DFT results

## CuRhHf2 [P4/mmm, No. 123]
r²SCAN results
energy above the ground-state hull: 61 meV per atom
atomisation energy per atom: 6.02 eV/atom
DOS at the Fermi level: 0.74 per eV per atom
Sommerfeld parameter γ from the bare DOS at EF: 7.00 mJ/(mol K²)
mass per unit volume: 12.78 g/cm^3
formation energy with SOC: -0.508 eV/atom

## Au4CaSb2 [Pnma, No. 62]
r²SCAN results
energy above the ground-state hull: 76 meV per atom
atomisation energy per atom: 3.32 eV/atom
DOS at the Fermi level: 0.37 per eV per atom
Sommerfeld parameter γ from the bare DOS at EF: 6.16 mJ/(mol K²)
mass per unit volume: 11.34 g/cm^3
formation energy with SOC: -0.330 eV/atom

## Sr2CaPdPt8 [R-3m]
r²SCAN results
energy above the ground-state hull: 71 meV per atom
atomisation energy per atom: 5.34 eV/atom
DOS at the Fermi level: 0.64 per eV per atom
Sommerfeld parameter γ from the bare DOS at EF: 18.0 mJ/(mol K²)
mass per unit volume: 13.68 g/cm^3
formation energy with SOC: -0.711 eV/atom

## RhLaAs [P-6m2, No. 187]
r²SCAN results
energy above the ground-state hull: 34 meV per atom
atomisation energy per atom: 5.33 eV/atom
DOS at the Fermi level: 0.65 per eV per atom
Sommerfeld parameter γ from the bare DOS at EF: 4.62 mJ/(mol K²)
mass per unit volume: 7.94 g/cm^3

## antiperovskite InEr3N
r²SCAN results
energy above the ground-state hull: 0.0 meV per atom
DOS at the Fermi level: 0.36 per eV per atom
Sommerfeld parameter γ from the bare DOS at EF: 4.30 mJ/(mol K²)
mass per unit volume: 9.89 g/cm^3

## SnGa2La [P4/mmm, No. 123]
r²SCAN results
energy above the ground-state hull: 132 meV per atom
atomisation energy per atom: 3.73 eV/atom
DOS at the Fermi level: 0.56 per eV per atom
Sommerfeld parameter γ from the bare DOS at EF: 5.28 mJ/(mol K²)
mass per unit volume: 6.91 g/cm^3
formation energy with SOC: -0.514 eV/atom

## Bi2Sr6AsSe [P21/c, No. 14]
r2SCAN+rVV10 results
energy above the ground-state hull: 104 meV per atom
atomisation energy per atom: 3.58 eV/atom
DOS at the Fermi level: 0.26 per eV per atom
Sommerfeld parameter γ from the bare DOS at EF: 6.1 mJ/(mol K²)
mass per unit volume: 4.85 g/cm^3
formation energy with SOC: -1.314 eV/atom

## CaNiSi2 [P63/mmc]
PBEsol+DMFT results
linear specific heat coefficient γ: 2.844 mJ/(mol K²)